Simulation summary

compound & space group & theory & result \\
\hline
TlMo$_6$Se$_6$S$_2$ & R$\bar{3}$ & DFT (r2SCAN) & volume of the conventional unit cell (hexagonal axes, 45 atoms) 978.3 Å³; volume per atom 21.74 Å³ \\
Sr2Cu2Sn & Immm & DFT (r2SCAN) & unit cell volume 248.6 Å³; number of atoms in the cell 10 \\
TiSiC$_2$ & P6$_3$mc & DFT (LDA) & volume of the unit cell (8 atoms) 91.15 Å³ \\
Y$_3$Ru$_2$Ni & P4/mmm & PET-OMat-S (machine-learned potential) & volume of the conventional unit cell 117.5 Å³; number of formula units Z 1 \\
ZnAlSbTe & P3m1 & hybrid DFT (HSE06) & unit-cell volume (12 atoms) 351.0 Å³ \\
K2ThCl6 & P21/c & r2SCAN+rVV10 & unit cell volume 562.5 Å³; number of atoms in the cell 18 \\
V$_2$Al & P4$_2$/mnm & DFT (r2SCAN) & unit cell volume (Z = 10) 413.1 Å³ \\
Sc$_3$Si$_2$Se & Pmmn & DFT (r2SCAN) & unit cell volume 225.6 Å³; number of atoms in the cell 12 \\
Cr$_3$Hf$_2$Ta$_3$C$_8$ & P2/m & DFT (PBEsol) & volume of the conventional unit cell (Z = 1) 165.0 Å³; volume per atom 10.31 Å³ \\
NaCaLaBr$_6$ & P3 & DFT (r2SCAN) & volume of the unit cell 254.9 Å³; number of formula units Z 1 \\
SiB$_4$CO$_6$ & F$\bar{4}$3m & DFT (r2SCAN) & cell volume (Z = 4) 356.2 Å³ \\
Y$_2$NiRu$_3$ & R$\bar{3}$m & DFT (r2SCAN) & unit-cell volume (hexagonal axes, 18 atoms) 306.0 Å³ \\
Li$_2$GeO$_3$ & Cmc2$_1$ & hybrid DFT (HSE06) & unit cell volume (Z = 4) 255.1 Å³; volume per atom 10.63 Å³ \\
In2AlP3 & Cm & DFT (PBEsol) & volume of the unit cell 241.6 Å³; number of formula units Z 2; volume per atom 20.13 Å³ \\
CuAu-ordered AlGaAs2 & P-4m2 & PET-OMat-S+D3(BJ) (machine-learned potential) & unit-cell volume 91.44 Å³; number of atoms in the cell 4 \\
WN & P6$_3$mc & DFT (PBE) & unit-cell volume 47.52 Å³; number of formula units Z 2; volume per atom 11.88 Å³ \\
Ag2ZnTe2 & P42/nmc & DFT (r2SCAN) & unit cell volume 266.6 Å³; number of atoms in the cell 10 \\
In$_4$Ge$_3$Se$_5$I$_2$ & P3m1 & r2SCAN+rVV10 & conventional cell volume 406.0 Å³; number of atoms in the cell 14 \\
Ru$_3$Rh$_2$ZnSi$_4$ & C2/m & DFT (r2SCAN) & cell volume (Z = 4) 503.2 Å³ \\
NbCrPb & P$\bar{6}$2m & DFT (PBEsol) & unit-cell volume (Z = 3) 162.1 Å³; volume per atom 18.01 Å³ \\
beta-cristobalite SiO$_2$ & I$\bar{4}$2d & DFT (r2SCAN) & cell volume 180.4 Å³; number of formula units Z 4 \\
In$_2$GaBAs$_4$ & I$\bar{4}$ & PET-OMAD-S (machine-learned potential) & cell volume (Z = 2) 357.7 Å³; volume per atom 22.35 Å³ \\
Ba3AlInO6 & Cmcm & DFT (r2SCAN) & volume of the conventional unit cell 702.3 Å³; number of atoms in the cell 44; volume per atom 15.96 Å³ \\
Cu$_6$AlSi & Pmm2 & SevenNet-l3i5 (machine-learned potential) & cell volume V 97.74 Å³; number of atoms in the cell 8; volume per atom 12.22 Å³ \\
AgAl & P$\bar{6}$m2 & DFT (PBE) & unit-cell volume (2 atoms) 33.86 Å³; volume per atom 16.93 Å³ \\
CsRbGeI6 & F-43m & MACE-MPA-0 (machine-learned potential) & unit cell volume (Z = 4) 1586 Å³ \\
GeHf3O8 & Cmmm & PET-OMat-S (machine-learned potential) & conventional cell volume (24 atoms) 287.0 Å³ \\
In$_5$P$_2$Bi$_2$Sb & C2 & GAM & conventional cell volume (Z = 2) 696.0 Å³ \\
Ba3SrO4 & Pm-3m & r2SCAN0 & unit cell volume 160.9 Å³; number of formula units Z 1 \\
Ca$_9$MnO$_8$(AsO$_4$)$_2$ & R$\bar{3}$m & r2SCAN+U+rVV10 & volume of the conventional unit cell (hexagonal axes) 1142 Å³; number of atoms in the cell 84 \\
InAlN$_2$ & Pmc2$_1$ & DFT (LDA) & unit cell volume 99.88 Å³; number of formula units Z 2; volume per atom 12.48 Å³ \\
LaMoN3 & Pna21 & DFT (r2SCAN) & volume of the conventional unit cell 262.4 Å³; number of formula units Z 4; volume per atom 13.12 Å³ \\